First-principles data

r2SCAN+rVV10, from the optical spectrum gives Ta11W5 [Pm] a plasma frequency of the Drude term of 7.23 eV.

r2SCAN, from the optical spectrum gives Y₅Ge₃C [P6₃/mcm] a plasma frequency of the Drude term of 1.90 eV.

r2SCAN, from the optical spectrum predicts that ScWC₂ [P6₃/mmc] has a plasma frequency of the Drude term of 4.26 eV.

r2SCAN, from the optical spectrum gives HfAs2 [Pnma] a plasma frequency of the Drude term of 1.67 eV.

r2SCAN+rVV10, from the optical spectrum gives PtAu2Sn4 [R-3m] a plasma frequency of the Drude term of 6.32 eV.

r2SCAN, from the optical spectrum gives Y₂Fe₂Si₂B [C2/m] a plasma frequency of the Drude term of 2.26 eV.

r2SCAN, from the optical spectrum gives HfBi [Cmcm] a plasma frequency of the Drude term of 2.52 eV.